| Compound | Space group | Method | Magnetic moment per atom [μB per atom] |
|---|---|---|---|
| CCr4P2 | P-62m | r2SCAN | 0.00 |
| Bi2FeO8Sb | Cmmm | r2SCAN+U | 0.35 |